orthorhombic Y₂GeAs (#63) was studied in PET-MAD-S 1.6 (machine-learned potential), where its unit cell volume equals 385.8 Å³ and its number of formula units Z equals 4.
Within r²SCAN+rVV10, K6BaCl8 (Fm-3m) is found to have a unit cell volume (60 atoms) of 1988 Å³.
monoclinic SiTeS (#12) was studied in r²SCAN+rVV10, where its unit cell volume (Z = 4) equals 358.7 Å³.
rhombohedral Cu₃RbCs₂P₂ (#166) was studied in DFT-r2SCAN, where its unit cell volume (hexagonal axes, Z = 3) equals 678.2 Å³.
Within GAM, tetragonal HgCu₂SiSe₄ (#121) is found to have a unit cell volume (Z = 2) of 397.0 Å³.
Within optB88-vdW, trigonal Sc₂CF₂ (#164) is found to have a unit cell volume (5 atoms) of 62.53 Å³.
Within r²SCAN+U+rVV10, Tl2GaVCl6 (P-1) is found to have a unit cell volume (10 atoms) of 265.4 Å³ and a volume per atom of 26.54 Å³.
monoclinic Al₅InP₃As₃ (#8) was studied in PET-MAD-S 1.6 (machine-learned potential), where its unit cell volume equals 540.6 Å³, its number of formula units Z equals 2 and its volume per atom equals 22.53 Å³.
monoclinic Sn₂ZnCdCs₄ (#12) was studied in SG4, where its unit cell volume equals 691.7 Å³, its number of formula units Z equals 2 and its volume per atom equals 43.23 Å³.
cubic AgZn (#227) was studied in DFT (LDA), where its unit cell volume (32 atoms) equals 480.2 Å³ and its volume per atom equals 15.01 Å³.
Within DFT-PBE, rhombohedral MgLiNaC₂O₆ (#146) is found to have a unit cell volume (hexagonal axes, Z = 3) of 351.7 Å³.
Within MS-B86bl, orthorhombic AlInZnZr (#47) is found to have a unit cell volume (Z = 1) of 73.39 Å³.
orthorhombic Ti₃ZrSi₄ (#25) was studied in DFT-PBEsol, where its unit cell volume equals 121.8 Å³ and its number of formula units Z equals 1.
Within r²SCAN+rVV10, D022 Pt₃V (#139) is found to have a unit cell volume of 116.5 Å³ and a number of atoms in the cell of 8.
orthorhombic BiInS₃ (#36) was studied in HSE06+D3(BJ), where its unit cell volume (Z = 4) equals 477.2 Å³.
K2Bi3Pb (R-3m) was studied in DFT-r2SCAN, where its unit cell volume (hexagonal axes, Z = 3) equals 647.3 Å³ and its volume per atom equals 35.96 Å³.
Within MACE-MPA-0 (machine-learned potential), monoclinic Al₃Ga₃In₂N₈ (#6) is found to have a unit cell volume of 196.4 Å³, a number of formula units Z of 1 and a volume per atom of 12.27 Å³.
monoclinic C₁₆H₁₂N₂ (#14) was studied in r²SCAN+rVV10, where its unit cell volume equals 577.8 Å³ and its number of atoms in the cell equals 60.
hexagonal GaHf₃C₂ (#194) was studied in DFT-r2SCAN, where its unit cell volume equals 180.0 Å³ and its number of atoms in the cell equals 12.
rhombohedral AgGeCl₃ (#148) was studied in DFT-PBE, where its unit cell volume (hexagonal axes, 30 atoms) equals 822.0 Å³.
trigonal MoV₃Se₂Te₆ (#156) was studied in r²SCAN+rVV10, where its unit cell volume equals 293.4 Å³ and its number of atoms in the cell equals 12.
Within DFT-HSE06, ZnBiAsSe (R3m) is found to have a unit cell volume (hexagonal axes) of 361.1 Å³ and a number of formula units Z of 3.
orthorhombic NiCuGeS₄ (#74) was studied in DFT-r2SCAN, where its unit cell volume equals 469.6 Å³, its number of formula units Z equals 4 and its volume per atom equals 16.77 Å³.
Sc31As10S30 (P-1) was studied in r²SCAN+rVV10, where its unit cell volume equals 1478 Å³ and its number of formula units Z equals 1.